Computed values

Sr3Os2O9 in R-3m
functional: r2SCAN
4d-projected local density of states at the Fermi level per eV per strontium atom: 0.050
5d-projected local density of states at the Fermi level per eV per osmium atom: 1.34
2p-projected local density of states at the Fermi level per eV per oxygen atom: 0.32

Rh2GeBi in Pmc2_1
functional: r2SCAN
average Bader volume of Rh: 17.9 Å3
average Bader volume of Ge: 15.6 Å3
average Bader volume of Bi: 21.2 Å3

Na2S in Pnma, electrons
functional: r²SCAN with spin–orbit coupling
peak thermoelectric power factor per relaxation time at 600 K: 6.0 ×10¹⁰ W/(m K² s)
peak thermoelectric power factor per relaxation time at 900 K: 11 ×10¹⁰ W/(m K² s)

MoCo2Ni in P4/mmm
functional: vdW-DF-C09
formation energy: 0.0 eV atom⁻¹